Simulation summary

AgAlAu4Mg2 [R-3m, #166] by DFT-r2SCAN → elastic constant (C11) 172 GPa, elastic constant (C12) 90.2 GPa, elastic constant (C13) 70.3 GPa, elastic constant (C33) 184 GPa, elastic constant (C44) 23.4 GPa, elastic constant (C14) -23.3 GPa
P2PtS6 [C2, #5], T = 600 K by r2SCAN+rVV10 → frequency below which heat is carried in 100 nm grains (50%) 54 cm-1, frequency below which heat is carried in 100 nm grains (90%) 97 cm-1
MoF5 [Pbcm] by DFT-HSE06 → computed band gap 2.48 eV
zinc sulfate (ZnSO4) [Pmn2_1, #31] by r2SCAN shifted to the HSE06 gap → refractive index at long wavelengths 1.71, electronic permittivity 2.93, refractive index at 589 nm 1.73, birefringence at long wavelengths 0.022, birefringence at 589 nm 0.022, Abbe number 76 [experiment: ZnSO4 (zincosite): refractive index 1.669 (at 589 nm, single value)]
MgGeAs2 [I-42d], Ga substituting for Ge, 1 in 8 by vdW-DF → computed widest gap near the Fermi level 0.855 eV, computed gap between filled and empty levels 0.000 eV
Zn2As2O7 [C2/c], at 300 K by DFT-r2SCAN → lattice thermal conductivity 2.5 W/(m K), isotopically pure lattice thermal conductivity 2.5 W/(m K), lattice thermal conductivity in 100 nm grains 2.0 W/(m K), lattice thermal diffusivity 0.99 mm²/s, isochoric heat capacity 2.48 MJ/(m³ K), heat capacity weighted anharmonic linewidth percent of frequency 4.3
C16H12Cl4N2O2 [C2/c, #15] by r2SCAN+rVV10 → electrons per atom (filled shells, N 2p) 3.4, band centre from the valence band top (filled shells, N 2p) -6.58 eV, electrons per atom (filled shells, Cl 3p) 5.1, band centre from the valence band top (filled shells, Cl 3p) -3.79 eV
Be2MgP2 [P-3m1, #164], (11-20) facet, thickness t = 10.9 Å by DFT-r2SCAN → surface energy 0.93 J/m2
BaRh2Sn [R-3m, #166] by DFT-r2SCAN (remark: metallic, and in good metals electrons carry most of the heat) → electronic thermal conductivity by Wiedemann Franz at 300 K 19 W/(m K), bulk over shear modulus 2.29, longitudinal sound speed 3.67 km/s, transverse sound speed 1.93 km/s, mean sound speed 2.16 km/s, Debye temperature 219 K, minimum lattice thermal conductivity 0.49 W/(m K)
Y12Ni6P [Im-3] by DFT-r2SCAN → mean Bader charge (Ni) -1.90 e, mean Bader charge (P) -2.10 e
AgCuIn2S4 [I-4, #82] by DFT-PBEsol (remark: doubtful: the result may have an error that comes from the set-up or the analysis) → mean linear thermal expansion coefficient at 300 K 5.050 10⁻⁶/K
CsP2S7Sb [C2, #5] by r2SCAN+SOC → r2SCAN gap with the coupling 2.19 eV
PtRh5TaTi [Pmm2, #25], constrained to the TiTaCo5Pt lattice by DFT-r2SCAN → elastic Debye temperature 586.8 K
GaAl3N2As2 [Cm], -1.5% biaxial strain in the (010) plane, other dimensions held by DFT-r2SCAN → computed band gap 0.23 eV
As3CaLa2 [P-3m1, #164] by r2SCAN+rVV10 → absorption of a small sphere in water (400 to 700 nm) 14 μm²/μm³, absorption of a small sphere in water (700 to 1350 nm) 14 μm²/μm³
Cd3In2MgSn2Sr2 [C2, #5] by PET-OMAD-S (machine-learned potential) → shear modulus (Hill average) 20.96 GPa, Young's modulus (Hill average) 54.06 GPa, highest zone-centre vibration of the computed cell 218.9 cm⁻¹, energy of mixing from SrMg2InSn and SrCd2InSn in the I4mm structure -6.605 meV/atom, Poisson's ratio (Hill average) 0.290, longitudinal speed of sound in a polycrystal 3.374 km/s